Calculated properties

crystal & symmetry & case & method & remark & result \\
\hline
C12H22Au2Cl6F4P2 & C2/m & - & r2SCAN+rVV10 & - & mean Bader charge (Au) 0.13 e; mean Bader charge (C) 0.02 e; mean Bader charge (P) 1.52 e; mean Bader charge (H) 0.06 e; mean Bader charge (Cl) -0.35 e; mean Bader charge (F) -0.67 e \\
Sn2CuAg5 & Fmm2 & neutral Cu-site vacancy (VCu), 32-atom simulation cell & vdW-DF & - & density of states within about 0.4 eV of the Fermi level 0.288 states/eV per atom \\
Pu2Rb2O5 & P4/mmm & - & r2SCAN shifted to the HSE06 gap & - & refractive index at 589 nm (across c) 2.29; refractive index at 589 nm (along c) 1.95 \\
CdSbP & C2 & P-site S (SP) & DD-RSH-CAM & - & transition level above valence band (+1/0) 0.65 eV; transition level below conduction band (+1/0) 0.00 eV \\
Mg2K2TeO6 & C2/m & - & r²SCAN & - & bulk over shear modulus 1.74; longitudinal sound speed 6.14 km/s; transverse sound speed 3.50 km/s; mean sound speed 3.89 km/s; Debye temperature 483 K; minimum lattice thermal conductivity 1.3 W/(m K) \\
Ir3ScLa2Ge4 & P-4m2 & - & r²SCAN & - & electrons per atom (filled shells, La 5d) 2.1; band centre from the Fermi level (filled shells, La 5d) -2.62 eV; electrons per atom (filled shells, La 4f) 0.2; band centre from the Fermi level (filled shells, La 4f) -1.71 eV; electrons per atom (filled shells, Sc 3d) 1.8; band centre from the Fermi level (filled shells, Sc 3d) -1.91 eV \\
SnLi & P2/m & - & r²SCAN & - & permittivity at 633 nm (ε1) -13; permittivity at 633 nm (ε2) 18 \\
Y2CoNiAl4 & Amm2 & - & r²SCAN & - & mean Bader basin volume (Y) 16.1 Å³; mean Bader basin volume (Co) 28.0 Å³; mean Bader basin volume (Ni) 26.9 Å³; mean Bader basin volume (Al) 13.7 Å³ \\
Cd2GeSiP4 & I-4 & hole carriers & HSE06 with spin–orbit coupling & - & Seebeck coefficient at 600 K (doping 1e+18 per cm³) 609 μV/K; Seebeck coefficient at 600 K (doping 1e+19 per cm³) 415 μV/K; Seebeck coefficient at 600 K (doping 1e+20 per cm³) 243 μV/K; Seebeck coefficient at 600 K (doping 1e+21 per cm³) 113 μV/K \\
AlIr2YLa & Imm2 & - & r²SCAN & metallic, and in good metals electrons carry most of the heat & bulk over shear modulus 3.17; longitudinal sound speed 4.06 km/s; transverse sound speed 1.91 km/s; mean sound speed 2.15 km/s; Debye temperature 231 K; minimum lattice thermal conductivity 0.57 W/(m K) \\
YMg2Si2 & P4/mmm & (001) in-plane biaxial strain of +0.8% & GGA-PBEsol & - & lowest optical phonon at the zone centre (negative if imaginary) 142.2 cm⁻¹ \\
Zr5Ge3 & I4/mcm & - & r²SCAN & - & interband ε2 (3 eV) 13; interband ε2 (5 eV) 12 \\
TiIr5P & P4/mmm & - & PET-OMat-S (machine-learned potential) & - & volume 14.6 Å³ per atom \\
W0.476Mo0.524Si2 & I4/mmm & configurationally random alloy & r²SCAN & - & volume 13.4 Å³ per atom \\
MgCu2SiSe2S2 & Pmn21 & - & HSE & - & computed band gap 2.48 eV \\
Cd2SeS & P-4m2 & - & r2SCAN+rVV10 & - & density 5.23 g/cm³; energy above competing phases 7 meV/atom; cohesive energy 2.86 eV/atom \\